When monoclinic Al₆As₄InSb₃ (C2/m, no. 12) (under 8 GPa) is calculated with DFT (r2SCAN), the distance from aluminum to the furthest atom in its first coordination sphere is 2.908 Å and the ΔV/V0 is -8.530 %.

We ran DFT-PBEsol on the (11-20) surface of TaNb2C2 (R-3m) (9.4 Å film) and found that its E_vac − EF is 3.57 eV.

We ran hybrid DFT (HSE06) on HfZrCu2 (P4mm) and found that its incompressibility is 121 GPa.

When B vacancy in CaSn(BO3)2 (R-3) (in the growth that favours it most) is calculated with r²SCAN with HSE06 band edges (remark: further charges may be stable), the defect formation energy at the valence band maximum (q = -3) is 14.85 eV.

When triclinic FeLaN₃ (P1̄, no. 2) is calculated with DFT (r2SCAN), the plasma frequency is 0.32 eV, the √⟨v_F²⟩ is 1.07 ×10⁵ m/s, the ρ·λ is 559 ×10⁻¹⁶ Ω m², the plasma frequency along the direction where it is lowest is 0.24 eV, the largest intraband plasma frequency is 0.44 eV and the resistivity–mean free path product along the best axis is 354 ×10⁻¹⁶ Ω m².

We ran r²SCAN+U and HSE06 on monoclinic Al₃CrO₆ (Pc, no. 7) and found that its ion-clamped dielectric constant is 3.56, its ionic permittivity is 6.52, its index of refraction is 1.89, its Δn is 0.026, its optical reflectivity at photon energies below Eg is 0.094 and its electronic polarisability is 9.69 Å³ per formula unit.

When triclinic F₆MnTi (P1̄, no. 2) (-3% biaxial strain parallel to (010), zero out-of-plane strain) is calculated with DFT (r2SCAN), the magnetic moment is 0.00 Bohr magnetons per atom.

We ran r²SCAN+rVV10 shifted to the HSE06 gap on rhombohedral GeI₂Y₂ (R3̄m, no. 166) and found that its ordinary refractive index at 589 nm is 2.64 and its refractive index nc at 589 nm is 3.27.

We ran DFT (r2SCAN) on orthorhombic Ga₂Os (Fddd, no. 70) and found that its Pugh's ratio B/G is 1.87, its longitudinal elastic wave velocity (vl) is 5.17 km s⁻¹, its shear wave velocity is 2.89 km s⁻¹, its Debye velocity is 3.22 km s⁻¹, its Debye temperature is 396 K and its minimum lattice contribution to the thermal conductivity is 1.0 W/mK.

When monoclinic Sb₂Se₃ (C2/m, no. 12) is calculated with r²SCAN+rVV10, the highest phonon frequency ω_max is 213 1/cm, the zone-center wavenumber νLO of the highest longitudinal mode is 211 1/cm, the phonon band centre is 112 1/cm, the Debye temperature from the mean lattice vibrational frequency is 215 K, the largest phonon band gap is 0 1/cm and the vibrational zero-point energy is 20.9 meV/atom. Experiment gives Sb2Se3 (phase not stated) a Debye temperature of 240 K (80 K).

We ran DFT (r2SCAN) on hexagonal AgCaCu (P6̄m2, no. 187) and found that its Cu–Ag nearest-neighbor distance is 2.56 Å and its Ca–Cu nearest-neighbor distance is 3.18 Å.

When a (001)-oriented surface of monoclinic CuILa (C2/m, no. 12) is calculated with r²SCAN+rVV10, the surface energy γ is 0.11 J m⁻².